Calculations on the (B_Al + S_N) complex in w-aluminum nitride with HSE yield a complex binding energy ((B_Al-S_N)⁺ formed from B_Al⁰ + S_N⁺, positive = bound) of 1.10 eV and a complex binding energy ((B_Al-S_N)⁻ formed from B_Al⁰ + S_N⁰ + e⁻, positive = bound) of 1.74 eV.
With PBE0, we obtain for the (Al_Hf + Y_Hf) complex in HZO [#7] (an ordered alloy) (remark: the host may rearrange around Al_Hf–Y_Hf(0)) a complex binding energy ((Al_Hf-Y_Hf)⁰ formed from Al_Hf⁰ + Y_Hf⁰, positive = bound) of 1.34 eV.
With HSE, we obtain for the (F_O + Sc_Mg) complex in periclase (magnesium oxide) a complex binding energy (Fermi energy at the valence band edge, positive = bound) of -0.72 eV, a complex binding energy (Fermi energy at mid-gap, positive = bound) of -0.72 eV, a complex binding energy (Fermi energy at the conduction band edge, positive = bound) of 0.18 eV and a complex binding energy (neutral pair from neutral constituents, positive = bound) of 0.18 eV.
With HSE, we obtain for the (Be_Ga + Sn_Ga) complex in zinc-blende gallium arsenide a complex binding energy (Fermi energy at the valence band edge, positive = bound) of 0.31 eV, a complex binding energy (Fermi energy at mid-gap, positive = bound) of 0.31 eV, a complex binding energy (Fermi energy at the conduction band edge, positive = bound) of 0.31 eV and a complex binding energy (neutral pair from neutral constituents, positive = bound) of 1.66 eV.
With PBE0, we obtain for the (Ge_Ga + Ti_Ga) complex in monoclinic gallium oxide a complex binding energy ((Ge_Ga-Ti_Ga)²⁺ formed from Ge_Ga⁺ + Ti_Ga⁺, positive = bound) of -0.30 eV and a complex binding energy ((Ge_Ga-Ti_Ga)⁺ formed from Ge_Ga⁺ + Ti_Ga⁰, positive = bound) of 0.04 eV.
With HSE, we obtain for the (V_O + V_Ti) complex in rutile (titanium dioxide) (remark: sensitive to the host's soft mode; the host may rearrange around v_O–v_Ti(0); the host may rearrange around v_Ti(0)) a complex binding energy (neutral pair from neutral constituents, positive = bound) of 4.57 eV.
Calculations on the (Sr_Hf + Ta_Hf) complex in hafnium oxide [#29] with HSE yield a complex binding energy (Fermi energy at mid-gap, positive = bound) of 0.53 eV and a complex binding energy (neutral pair from neutral constituents, positive = bound) of 3.73 eV.
Calculations on the (C_Si + F_C) complex in 4H-silicon carbide with r²SCAN yield a complex binding energy ((C_Si-F_C)³⁺ formed from C_Si⁰ + F_C³⁺, positive = bound) of 1.86 eV, a complex binding energy ((C_Si-F_C)²⁺ formed from C_Si⁰ + F_C²⁺, positive = bound) of 2.12 eV, a complex binding energy ((C_Si-F_C)⁺ formed from C_Si⁰ + F_C⁺, positive = bound) of 1.48 eV, a complex binding energy ((C_Si-F_C)⁰ formed from C_Si⁰ + F_C⁰, positive = bound) of 2.27 eV and a complex binding energy ((C_Si-F_C)⁻ formed from C_Si⁰ + F_C⁻, positive = bound) of 2.36 eV.
Calculations on the (Al_Zn + V_S) complex in sphalerite (zinc sulfide) with HSE yield a complex binding energy ((Al_Zn-V_S)³⁺ formed from Al_Zn⁺ + V_S²⁺, positive = bound) of -1.57 eV, a complex binding energy ((Al_Zn-V_S)⁺ formed from Al_Zn⁺ + V_S⁰, positive = bound) of -0.28 eV and a complex binding energy ((Al_Zn-V_S)⁻ formed from Al_Zn⁺ + V_S²⁻, positive = bound) of 0.91 eV.
With HSE, we obtain for Mg on Zn's site next to interstitial Zn in wurtzite ZnO [P63mc] (remark: Mg_Zn–Zn_i(+2) has rearranged away from the named sites) a complex binding energy ((Mg_Zn-Zn_i)²⁺ formed from Mg_Zn⁰ + Zn_i²⁺, positive = bound) of 0.19 eV.
Calculations on a vacancy of Zn next to interstitial H in InGaZnO4 [P2/m] (an ordered alloy) with PBE0 (remark: the host may rearrange around v_Zn–H_i(+1); the host may rearrange around v_Zn(0)) yield a complex binding energy ((V_Zn-H_i)⁺ formed from V_Zn⁰ + H_i⁺, positive = bound) of 1.70 eV.
Calculations on the (V_Ge + H_i) complex in rutile germanium dioxide [#136] with r²SCAN (remark: the host may rearrange around v_Ge–H_i(0); v_Ge–H_i can rearrange into a lower defect; the host may rearrange around v_Ge(-1); v_Ge can rearrange into a lower defect) yield a complex binding energy ((V_Ge-H_i)⁰ formed from V_Ge⁻ + H_i⁺, positive = bound) of 2.34 eV.
With HSE, we obtain for the (Y_Ca + H_i) complex in alpha-calcium fluoride (remark: the host may rearrange around Y_Ca–H_i(-2); the host may rearrange around Y_Ca(-1)) a complex binding energy ((Y_Ca-H_i)²⁻ formed from Y_Ca⁻ + H_i⁻, positive = bound) of -0.05 eV.
Calculations on the (Ge_Al + Hf_Al) complex in alpha-alumina [#167] with r²SCAN yield a complex binding energy ((Ge_Al-Hf_Al)²⁺ formed from Ge_Al⁺ + Hf_Al⁺, positive = bound) of -0.38 eV, a complex binding energy ((Ge_Al-Hf_Al)⁰ formed from Ge_Al⁻ + Hf_Al⁺, positive = bound) of 1.46 eV, a complex binding energy ((Ge_Al-Hf_Al)⁻ formed from Ge_Al⁻ + Hf_Al⁰, positive = bound) of 1.48 eV and a complex binding energy ((Ge_Al-Hf_Al)²⁻ formed from Ge_Al⁻ + Hf_Al⁻, positive = bound) of 1.98 eV.
Calculations on C on N's site next to O on N's site in BN [F-43m] with PBE0 yield a complex binding energy ((C_N-O_N)⁺ formed from C_N⁰ + O_N⁺, positive = bound) of 0.14 eV and a complex binding energy ((C_N-O_N)⁰ formed from C_N⁻ + O_N⁺, positive = bound) of 0.85 eV.
With HSE, we obtain for the (Ga_Si + Sb_Si) complex in zinc-blende SiGe (an ordered alloy) a complex binding energy ((Ga_Si-Sb_Si)⁰ formed from Ga_Si⁻ + Sb_Si⁺, positive = bound) of 0.29 eV.
Calculations on the (Ge_Zr + Ge_Zr) complex in baddeleyite (zirconia) with HSE yield a complex binding energy ((Ge_Zr-Ge_Zr)⁺ formed from Ge_Zr⁰ + Ge_Zr⁺, positive = bound) of 0.56 eV, a complex binding energy ((Ge_Zr-Ge_Zr)⁰ formed from Ge_Zr⁰ + Ge_Zr⁰, positive = bound) of 0.41 eV, a complex binding energy ((Ge_Zr-Ge_Zr)²⁻ formed from Ge_Zr²⁻ + Ge_Zr⁰, positive = bound) of 0.42 eV and a complex binding energy ((Ge_Zr-Ge_Zr)⁴⁻ formed from Ge_Zr²⁻ + Ge_Zr²⁻, positive = bound) of -0.39 eV.
Calculations on N on C's site next to S on C's site in C [Fd-3m] with HSE (remark: N_C–S_C(-1) has rearranged away from the named sites) yield a complex binding energy (Fermi energy at the conduction band edge, positive = bound) of 3.06 eV.
With HSE, we obtain for the (S_N + N_i) complex in wurtzite gallium nitride [#186] (remark: S_N–N_i(+4) has rearranged away from the named sites; S_N–N_i(+4) may not be converged) a complex binding energy ((S_N-N_i)⁴⁺ formed from S_N⁺ + N_i³⁺, positive = bound) of -2.13 eV.
Calculations on the (C_Si + O_N) complex in β-silicon nitride with PBE0 yield a complex binding energy ((C_Si-O_N)⁺ formed from C_Si⁰ + O_N⁺, positive = bound) of 1.78 eV.
Calculations on the (B_Si + C_Si) complex in c-silicon with HSE yield a complex binding energy (Fermi energy at the valence band edge, positive = bound) of -0.75 eV, a complex binding energy (Fermi energy at mid-gap, positive = bound) of -0.75 eV, a complex binding energy (Fermi energy at the conduction band edge, positive = bound) of -0.75 eV and a complex binding energy (neutral pair from neutral constituents, positive = bound) of -0.75 eV.
Calculations on S on P's site next to a vacancy of P in zinc-blende GaP [F-43m] with HSE (remark: S_P–v_P(-1) can rearrange into a lower defect; the host may rearrange around S_P–v_P(-1); S_P–v_P can rearrange into a lower defect; v_P can rearrange into a lower defect) yield a complex binding energy ((S_P-V_P)⁻ formed from S_P⁺ + V_P²⁻, positive = bound) of 1.23 eV.
Calculations on O on N's site next to interstitial H in Si2N2O [Cmc21] with PBE0 (remark: O_N–H_i(+2) is lower with its parts further apart) yield a complex binding energy ((O_N-H_i)²⁺ formed from O_N⁺ + H_i⁺, positive = bound) of -1.05 eV.
With HSE, we obtain for F on O's site next to Mg on Si's site in alpha-quartz SiO2 [P3221] (remark: the host may rearrange around F_O–Mg_Si(+1); the host may rearrange around Mg_Si(0)) a complex binding energy ((F_O-Mg_Si)⁺ formed from F_O⁺ + Mg_Si⁰, positive = bound) of 2.15 eV.